Simulation summary

La6YAg5 (Cmmm)
functional: r²SCAN
imaginary part of the dielectric constant due to interband transitions at 3 eV: 7.6
imaginary part of the dielectric constant due to interband transitions at 5 eV: 5.2

Sc$_4$ON$_3$ (Pm$\bar{3}$m)
functional: r²SCAN
imaginary part of the dielectric constant due to interband transitions at 0.5 eV: 18
imaginary part of the dielectric constant due to interband transitions at 0.75 eV: 3.9
imaginary part of the dielectric constant due to interband transitions at 1 eV: 1.5
imaginary part of the dielectric constant due to interband transitions at 1.25 eV: 0.85
imaginary part of the dielectric constant due to interband transitions at 1.5 eV: 0.56
imaginary part of the dielectric constant due to interband transitions at 2 eV: 0.39

Ce$_2$Ni$_7$P$_4$ (Pmn2$_1$)
functional: r²SCAN
imaginary part of the dielectric constant due to interband transitions at 3 eV: 12
imaginary part of the dielectric constant due to interband transitions at 5 eV: 7.9

Sc$_6$In$_2$ON (Fm$\bar{3}$m)
functional: r²SCAN
imaginary part of the dielectric constant due to interband transitions at 0.5 eV: 3.7
imaginary part of the dielectric constant due to interband transitions at 0.75 eV: 3.5
imaginary part of the dielectric constant due to interband transitions at 1 eV: 11
imaginary part of the dielectric constant due to interband transitions at 1.25 eV: 12
imaginary part of the dielectric constant due to interband transitions at 1.5 eV: 17
imaginary part of the dielectric constant due to interband transitions at 2 eV: 15

Y$_2$AgGa$_9$ (P4/mmm)
functional: r²SCAN
imaginary part of the dielectric constant due to interband transitions at 0.5 eV: 88
imaginary part of the dielectric constant due to interband transitions at 0.75 eV: 74
imaginary part of the dielectric constant due to interband transitions at 1 eV: 70
imaginary part of the dielectric constant due to interband transitions at 1.25 eV: 58
imaginary part of the dielectric constant due to interband transitions at 1.5 eV: 45
imaginary part of the dielectric constant due to interband transitions at 2 eV: 38

Sc$_3$Ni$_4$Si$_4$ (Immm)
functional: r²SCAN
imaginary part of the dielectric constant due to interband transitions at 3 eV: 15
imaginary part of the dielectric constant due to interband transitions at 5 eV: 9.9

Ti2V4Al3C3 (C2/c)
functional: r²SCAN
imaginary part of the dielectric constant due to interband transitions at 3 eV: 15
imaginary part of the dielectric constant due to interband transitions at 5 eV: 14

Ba2AgZn3Sn4 (P-4m2)
functional: r²SCAN
imaginary part of the dielectric constant due to interband transitions at 3 eV: 16
imaginary part of the dielectric constant due to interband transitions at 5 eV: 5.6